* hexagonal Cr₂AlC(0001)/rhombohedral Sb₂TeSe₂(0001) stack: r2SCAN+rVV10 shortest interfacial contact distance 2.57 Å
* MoWTaHf in Pmmm, #47, on the lattice of TiTaWMo: GGA-PBEsol frequency of the lowest Γ-point optical mode (negative values denote imaginary frequencies) 131.4 1/cm, EPC constant λ 0.694, electron mean free path (EMFP) at 300 K 5.770 nm
* Ta5Mo in P-3m1, (10-10) surface, 12.0 Å film: DFT-LDA (remark: doubtful: it includes the strain energy of another functional's geometry) E_surf 3.42 J/m^2
* C16H19I3N2 in C2/m: r2SCAN+rVV10 convex hull distance ΔE_hull 175 meV atom⁻¹, E_coh 4.61 eV per atom, density 2.24 g/cc, SOC-corrected formation energy -0.063 eV per atom
* Sn₂Zn₂As₃P in C2, #5, p-type carriers: r2SCAN with spin–orbit coupling (remark: The undoped crystal's own electrons and holes change the coefficient by 10 μV/K or more up to 10¹⁸ per cm³ at 600 K and up to 10¹⁹ at 900 K, and the second set's often at heavier doping and lower temperature too. Those values hang on the gap, and on giving electrons and holes the same relaxation time. r2SCAN usually makes a gap too narrow. HSE06 gives these bands a gap of 0.95 eV) maximum PF/τ at 300 K with a Seebeck coefficient of at least 100 μV/K in magnitude 7.1 ×10¹⁰ W/(m K² s), maximum PF/τ at 600 K with a Seebeck coefficient of at least 100 μV/K in magnitude 32 ×10¹⁰ W/(m K² s)
* germanium(IV) sulfate in R3, #146: r2SCAN meta-GGA wavenumber of the most intense infrared band 1002 1/cm, absolute infrared intensity of the most intense band 2007 km/mol, combined IR intensity of all vibrational modes 8462 km/mol, highest polar longitudinal optical phonon frequency 1410 1/cm
* In₃Au₄Ag₄ in Immm, #71: r2SCAN meta-GGA free-carrier plasma energy without interband screening 7.34 eV, smallest principal Drude plasma energy ħω_p 6.43 eV, localised surface plasmon Q factor (−ε1/ε2) for 633 nm light 2.5, solar-weighted absorptance of an optically thick sample 17 %, VLT (10 nm film) 35 %, spectral width of the hyperbolic regime 0.00 eV
* SmFe4P12 in Im-3: r2SCAN meta-GGA average QTAIM atomic volume of Sm 15.9 Å3, average QTAIM atomic volume of Fe 10.0 Å3, average QTAIM atomic volume of P 14.9 Å3
* ZnGa2GeN4 in I-42m, Al on Zn's site: HSE06 hybrid DFT (0/+) defect level above the top of the valence band 2.96 eV, donor ionization energy (0/+) 0.03 eV
* hexagonal Re(0001)/orthorhombic antiperovskite Sr₃SiO(100) stack: r2SCAN+rVV10 shortest interfacial contact distance 2.51 Å, dipole-induced potential shift at the interface 3.09 eV
* InScSr₂Te₅ in Cmc2₁, #36: r2SCAN+rVV10 mean Bader charge on strontium atoms 1.50 e, mean Bader charge on scandium atoms 1.71 e, mean Bader charge on indium atoms 0.79 e, mean Bader charge on tellurium atoms -1.10 e
* orthorhombic lanthanum scandium oxide, scandium-on-lanthanum antisite: r2SCAN with HSE06 band edges number of unpaired electrons (q = +2) 0.00, number of unpaired electrons (q = +1) 1, number of unpaired electrons (q = 0) 0.00, number of unpaired electrons (q = -1) 1
* Sc3Cu2Al in P4/mmm: r2SCAN meta-GGA E_form -0.35 eV per atom
* GaInP₂ in P3m1, #156, 2 + 2 superlattice: HSE06 hybrid DFT Debye temperature from elastic constants 362.1 K
* AlHg₂AgS₄ in I-42m, #121, vacancy on the aluminum sublattice: r2SCAN with HSE06 band edges (remark: further charges may be stable) zero-phonon line (ZPL) for hole capture at q = +2 0.82 eV, relaxation energy E_rel (hole capture, initial charge +2) 0.68 eV
* TaCo2Ni, (0001) film, about 12 Å thick (on the ordered crystal's own axes): r2SCAN meta-GGA calculated E_gap 0.00 eV